First-principles data

r2SCAN+rVV10 gives BiLu2PO8 (#5) a volume per atom of 12 Å^3/atom.

DFT (r2SCAN) predicts that VSrSeO6 (#163) has a root-mean-square displacement of oxygen along the c axis at 298 K of 0.092 Å and a root-mean-square displacement of oxygen perpendicular to the c axis at 298 K of 0.089 Å.

hybrid DFT (HSE06) predicts that Si2OBr6 (Pa-3) has an E_f of -1.2 eV/atom.

r2SCAN+rVV10 with HSE06 band edges gives a Te vacancy in ordered Mg0.5Cd0.5Te (#156) (Wyckoff 1a (0, 0, 0.63), at the chemical potential limit that most favors the defect) (remark: further charges may be stable) a formation energy for E_F in the middle of the band gap of 1.79 eV.

DFT (r2SCAN) gives Ba2Ta2O7 (Cmcm) a shortest Ta–O distance of 1.83 Å and a shortest Ba–O distance of 2.58 Å.

hybrid DFT (HSE06) gives a Nb antisite on the Mg site in Nb2MgO6 (#60) (remark: further charges may be stable) an emission linewidth at 300 K for hole capture by the +2 charge state of 0.67 eV.

r2SCAN+rVV10 gives Ge5F12 (#14) an elastic stiffness C46 of -0.2 GPa.

r2SCAN+rVV10 shifted to the HSE06 gap predicts that Ba3CeMgS6 (R-3c) has a calculated absorption onset energy minus bandgap of 0.00 eV, a threshold energy for direct absorption of 10 per micrometer of 2.57 eV, an α at 589 nm (direct transitions only) of 0.00 per μm and a η_max of an ideal 0.5 μm thick solar cell (direct transitions only) of 18.1 %.

DFT (r2SCAN) gives InPd2Zr2 (#136) an In quadrupolar coupling magnitude of 187 MHz and a highest nuclear quadrupole resonance frequency of indium of 31.1 MHz.

r2SCAN and r2SCAN+rVV10 predicts that Ge2SeS (R3m) (remark: signs depend on the cell's orientation) has a r33^el of 7.33 pm/V, a r51^el of 0.37 pm/V, a r22^el of -1.56 pm/V and a r13^el of 0.29 pm/V.

r2SCAN+rVV10 gives Al2TeS2 (#109) a largest squared coupling factor of the longitudinal thickness mode of 0.4 %, a highest longitudinal piezoelectric charge constant of 3.38 pC/N, a maximum longitudinal piezoelectric stress coefficient of 0.12 C m⁻², a maximum effective transverse piezoelectric coefficient e31,f of 0.17 C m⁻², a maximum longitudinal piezoelectric voltage coefficient of 56.8 mV m/N and a largest ratio of the squared effective piezoelectric coefficient e31,f to the absolute permittivity of 0.5 GPa.

hybrid DFT (HSE06) predicts that N on the S site in Nb2PS10 (#18) (Wyck. 4c, x/a = 0.06, y/b = 0.62, z/c = 0.4) has a (-/0) thermodynamic transition level above the valence band edge of 0.93 eV and a (-/0) thermodynamic transition level below the conduction band edge of 1.43 eV.

HSE06+D3 predicts that RhTeI (#160) has an E_f of -0.5 eV/atom.

DFT (r2SCAN) predicts that the (100) face of eta-carbide-type Ir2Ti4O (outermost layer 4 Ti, subsurface Ti) has a WF of 3.7 eV.

DFT (r2SCAN) gives Ga2Co3V3 (#160) a shear modulus of 91 GPa and an E of 234 GPa.

DFT (r2SCAN) predicts that PtFeY2C (#123) has an E_f of -0.7 eV/atom.

r2SCAN+rVV10 gives C8H10FeN4O6S2 (#2) a B_0 of 33 GPa.

r2SCAN+rVV10 gives tetradymite-type Sb2Te2Se an energy cost of exfoliation per unit area (ΔE_exf) of 19.3 meV/Å² and an exfoliation energy without dispersion correction of 5.4 meV/Å².

DFT (r2SCAN) predicts that amorphous SiO2/largely crystalline HfO2 with an oxide layer of 50% Ba and 50% La, at 3.6×10¹⁴ cations/cm² (remark: a learned potential made the glass; this method failed its lab check) has a V_th shift of -0.642 V, an increase in stack thickness of 1.558 Å and an energy relative to the crystalline oxide, normalised per cation of -1.340 eV.

DFT-LDA predicts that FeWTa2 (#123) (non-spin-polarized) has an electronic DOS in a window of about ±0.4 eV centered on the Fermi energy of 0.800 states/eV per atom and an energy difference E − E(FM start) of 8.43 meV per Fe atom.

hybrid DFT (HSE06) predicts that CuBiO4 (#65) ((001) in-plane biaxial strain of +0.5%) has a lowest q = 0 optical phonon frequency ν_opt (minus sign if imaginary) of -438.0 cm-1.

HSE06 with spin–orbit coupling predicts that electrons in BiScS3 (R3c) has a Seebeck coefficient S at T = 300 K and doping concentration 1e+18 cm⁻³ of -522 uV/K, a Seebeck coefficient S at T = 300 K and doping concentration 1e+19 cm⁻³ of -325 uV/K, a Seebeck coefficient S at T = 300 K and doping concentration 1e+20 cm⁻³ of -135 uV/K and a Seebeck coefficient S at T = 300 K and doping concentration 1e+21 cm⁻³ of -51 uV/K.

hybrid DFT (HSE06) predicts that NbO2 (#141) has a calculated E_g of 0.0 eV. In the lab, NbO2 (I41/a) shows a band gap of 0.88 eV.

DFT (r2SCAN) gives Zn23Sc6Ge (#225) a mean atoms-in-molecules (AIM) charge on Sc of 1.51 e, a mean atoms-in-molecules (AIM) charge on Zn of -0.31 e and a mean atoms-in-molecules (AIM) charge on Ge of -1.87 e.

DFT (r2SCAN) gives Sc3Pd2Ag4 (C2/c) a number of electrons in occupied 3d states per Sc atom of 1.8, an occupied Sc 3d band centre relative to E_F of -2.31 eV, a number of electrons in occupied 4d states per Pd atom of 9.4, an occupied Pd 4d band centre relative to E_F of -3.35 eV, a number of electrons in occupied 4d states per Ag atom of 9.8 and an occupied Ag 4d band centre relative to E_F of -5.49 eV.

r2SCAN+U gives NaPuVF6 (P-31c) a magnetic moment per atom of 0.9 μ_B/atom.

r2SCAN shifted to the HSE06 gap predicts that Mn3Si2Se6 (#163) has a static refractive index n(0) of 2.67, an ion-clamped dielectric constant of 7.11, a n(589 nm) of 2.88, a Δn (long-wavelength limit) of 0.180, a Δn(589 nm) of 0.215 and a threshold energy for direct absorption of 1 per micrometer of 2.62 eV.

DFT (r2SCAN) predicts that Bi2LaO4F (#123) has a VB1–VB2 splitting of 0.31 eV.

GAM gives PbSiP2 (#122) a volume per atom of 24 Å^3/atom.

DFT (r2SCAN) predicts that SnZn2Ti3 (#65) has a magnetic moment per atom of 0.0 μ_B/atom.

DFT (r2SCAN) gives Sc4Ni3Si (Pmm2) a bandwidth of hyperbolic dispersion of 0.00 eV and a mean ε2 over 800–2500 nm (interband only, no Drude term) of 36.

DFT (r2SCAN) gives SnNa5P3 (#14) an E_f of -0.5 eV/atom.